Q: What does r²SCAN+rVV10 give for ThHTeI (space group R3m) (at 300 K)?
A: The heat-carrier mean free path (median) is 60 nm, the median group velocity of heat-carrying phonons is 2.0 km s⁻¹ and the median τ of heat-carrying phonons is 26 ps.

Task: estimate the r²SCAN result for petedunnite (CaO₆Si₂Zn) (space group C2/c, #15) (temperature: 300 K).
Answer: heat-carrier mean free path (median) 17 nm, median group velocity of heat-carrying phonons 3.6 km s⁻¹ and median τ of heat-carrying phonons 4.2 ps

Task: estimate the r²SCAN+U result for tetragonal CoFe₈O₁₆Zn₃ (space group P-4m2, #115) (temperature: 600 K).
Answer: heat-carrier mean free path (median) 84 nm, median group velocity of heat-carrying phonons 3.7 km s⁻¹ and median τ of heat-carrying phonons 16 ps

Q: What does r²SCAN+rVV10 give for tetragonal ordered CdTe₀.₂₅Se₀.₂₅S₀.₅ (space group I-42m, #121) (temperature: 300 K)?
A: The heat-carrier mean free path (median) is 120 nm, the median group velocity of heat-carrying phonons is 1.8 km s⁻¹ and the median τ of heat-carrying phonons is 64 ps.

Task: estimate the r²SCAN result for ZnH2Se2O8 (space group P21/c) (at 300 K).
Answer: heat-carrier mean free path (median) 8.0 nm and median group velocity of heat-carrying phonons 2.0 km s⁻¹

Q: What does r²SCAN+U give for orthorhombic FeLuO₃ (space group Pnma, #62) (temperature: 300 K)?
A: The heat-carrier mean free path (median) is 44 nm, the median group velocity of heat-carrying phonons is 2.9 km s⁻¹ and the median τ of heat-carrying phonons is 13 ps.

Task: estimate the r²SCAN result for monoclinic AlCuSeTe (space group Cc, #9) (temperature: 600 K).
Answer: heat-carrier mean free path (median) 70 nm, median group velocity of heat-carrying phonons 2.3 km s⁻¹ and median τ of heat-carrying phonons 27 ps

Task: estimate the r²SCAN result for GaGeO3 (space group P-31m) (at 600 K).
Answer: heat-carrier mean free path (median) 75 nm, median group velocity of heat-carrying phonons 3.9 km s⁻¹ and median τ of heat-carrying phonons 16 ps

Task: estimate the r²SCAN result for hexagonal CaIn₂P₂ (space group P6₃/mmc, #194) (temperature: 600 K).
Answer: heat-carrier mean free path (median) 34 nm, median group velocity of heat-carrying phonons 2.6 km s⁻¹ and median τ of heat-carrying phonons 12 ps

Task: estimate the r²SCAN result for RhSbSe (space group P213) (at 600 K).
Answer: heat-carrier mean free path (median) 41 nm, median group velocity of heat-carrying phonons 2.6 km s⁻¹ and median τ of heat-carrying phonons 15 ps

Q: What does r²SCAN give for orthorhombic BaO₇SrTa₂ (space group Immm, #71) (temperature: 600 K)?
A: The heat-carrier mean free path (median) is 5.1 nm, the median group velocity of heat-carrying phonons is 2.6 km s⁻¹ and the median τ of heat-carrying phonons is 1.9 ps.

Q: What does r²SCAN+rVV10 give for orthorhombic BaCaP₂Zn (space group Cmc2₁, #36) (temperature: 600 K)?
A: The heat-carrier mean free path (median) is 15 nm, the median group velocity of heat-carrying phonons is 2.0 km s⁻¹ and the median τ of heat-carrying phonons is 6.8 ps.

Q: What does r²SCAN give for monoclinic In₃LaS₆ (space group P2₁/m, #11) (temperature: 300 K)?
A: The heat-carrier mean free path (median) is 17 nm, the median group velocity of heat-carrying phonons is 2.1 km s⁻¹ and the median τ of heat-carrying phonons is 7.9 ps.

Task: estimate the r²SCAN+U+rVV10 result for monoclinic CoO₂ (space group C2/m, #12) (temperature: 300 K).
Answer: heat-carrier mean free path (median) 110 nm, median group velocity of heat-carrying phonons 5.2 km s⁻¹ and median τ of heat-carrying phonons 17 ps

Task: estimate the r²SCAN result for tetragonal AgLaMo₂O₈ (space group I-4, #82) (temperature: 300 K).
Answer: heat-carrier mean free path (median) 9.1 nm, median group velocity of heat-carrying phonons 2.0 km s⁻¹ and median τ of heat-carrying phonons 4.2 ps

Q: What does r²SCAN give for orthorhombic ordered Ba₀.₅Sr₀.₅Al₂O₄ (space group Imm2, #44) (temperature: 300 K)?
A: The heat-carrier mean free path (median) is 17 nm, the median group velocity of heat-carrying phonons is 2.7 km s⁻¹ and the median τ of heat-carrying phonons is 7.2 ps.

Q: What does r²SCAN+rVV10 give for rhombohedral ordered Mg₀.₅Zn₀.₅Te₀.₅Se₀.₅ (space group R3m, #160) (temperature: 300 K)?
A: The heat-carrier mean free path (median) is 100 nm, the median group velocity of heat-carrying phonons is 2.0 km s⁻¹ and the median τ of heat-carrying phonons is 56 ps.

Task: estimate the r²SCAN+U result for MoO(SO4) (space group P-1) (at 300 K).
Answer: heat-carrier mean free path (median) 54 nm, median group velocity of heat-carrying phonons 4.1 km s⁻¹ and median τ of heat-carrying phonons 11 ps

Task: estimate the r²SCAN result for taaffeite (Al₈BeMg₃O₁₆) (temperature: 300 K).
Answer: heat-carrier mean free path (median) 88 nm, median group velocity of heat-carrying phonons 5.4 km s⁻¹ and median τ of heat-carrying phonons 12 ps

Q: What does r²SCAN+rVV10 give for monoclinic AgGaSe₃Zn (space group Cm, #8) (temperature: 300 K)?
A: The heat-carrier mean free path (median) is 22 nm, the median group velocity of heat-carrying phonons is 1.8 km s⁻¹ and the median τ of heat-carrying phonons is 12 ps.

Q: What does r²SCAN+rVV10 give for hexagonal KSbSn (space group P6₃mc, #186) (temperature: 600 K)?
A: The heat-carrier mean free path (median) is 14 nm, the median group velocity of heat-carrying phonons is 1.6 km s⁻¹ and the median τ of heat-carrying phonons is 8.6 ps.

Q: What does r²SCAN give for AgGaGeS4 (space group I-4) (at 300 K)?
A: The heat-carrier mean free path (median) is 49 nm, the median group velocity of heat-carrying phonons is 2.0 km s⁻¹ and the median τ of heat-carrying phonons is 23 ps.

Q: What does r²SCAN give for Heusler Co2FeGe (space group Fm-3m) (at 300 K)?
A: The heat-carrier mean free path (median) is 23 nm, the median group velocity of heat-carrying phonons is 2.5 km s⁻¹ and the median τ of heat-carrying phonons is 9.3 ps.

Task: estimate the r²SCAN result for Ba3Rh2O9 (space group R-3c) (at 600 K).
Answer: heat-carrier mean free path (median) 6.3 nm, median group velocity of heat-carrying phonons 2.3 km s⁻¹ and median τ of heat-carrying phonons 3.0 ps